HSE06 predicts that the (101̄1) face of Ba₃Sr₃As₂P₄ (space group #189) (half a layer of Sr termination above Ba, from the bulk band edges) has a surface ionization potential (IP) of 2.94 eV. HSE06 predicts that the (5 1 2) face of barium strontium calcium telluride (Ba₃SrCa₂Te₆) (space group #12) (BaSrTe₂ (out of Ba₃SrCa₂Te₆) termination above Ba₂SrCaTe₄ (out of Ba₃SrCa₂Te₆) and Ba₃SrCa₂Te₆, from the bulk band edges) has a surface ionization potential (IP) of 4.66 eV. HSE06 gives the (101̄0) face of aluminum chromium oxide (Al₄Cr₂O₉) (space group #165) (O termination above Al₂O₂, from the bulk band edges) a surface ionization potential (IP) of 8.20 eV. r2SCAN predicts that a (110) slab of Yb₂Si₂O₇ (YbDS) (about 11 Å thick, with S for the outermost O) (remark: 4f levels left out) has an ionization potential (IP) of 7.03 eV.